Task: estimate the r²SCAN+rVV10 result for cubic NiSeS (F-43m).
Answer: cell volume (48 atoms) 877.4 Å³

Task: estimate the optB88-vdW result for Zn2Cd2S3Se (Cm).
Answer: cell volume V (16 atoms) 383.6 Å³

Q: What does PET-OMAD-S (machine-learned potential) give for MgY3N (Pm-3m)?
A: The cell volume V (5 atoms) is 111.0 Å³ and the volume per atom is 22.21 Å³.

Q: What does DFT (r2SCAN) give for CsMnSb2 (I4/mmm)?
A: The conventional cell volume (Z = 4) is 563.5 Å³.